{"formula": "EuTc2O8", "sg": "P-3m1", "xc": "r2SCAN+rVV10", "magnetic moment [μB/atom]": 0.64}
{"formula": "CrGa", "sg": "Pm-3m, no. 221", "xc": "AM05", "magnetic moment [μB/atom]": 0.00}
{"formula": "ScV2O6", "sg": "Cm, no. 8", "xc": "r2SCAN+U", "magnetic moment [μB/atom]": 0.11}
{"formula": "Sm2Pd4Ga3", "sg": "Cmce", "xc": "r²SCAN", "remark": "4f moments left out", "magnetic moment [μB/atom]": 0.00}